At the SevenNet-l3i5 (machine-learned potential) level, CsKO8Br2 [R-3m] shows a unit cell volume (hexagonal axes) of 729.7 Å³ and a number of formula units Z of 3.